Calculated properties

Fe3Ir2PdNi6 in Pmm2 by r2SCAN → net moment 1.24 μB/atom
AuGe in P6₃/mmc by r2SCAN → net moment 0.00 μB/atom